First-principles data

Formula & Symmetry & System & Functional & AMSET input longitudinal modulus [GPa] \\
\hline
molybdenum sulfide selenide & R3m, rhombohedral & temperature: 300, bands: hse06, carriers: holes, doping: 19 & strained cells' stresses (r2SCAN+rVV10) & 103 \\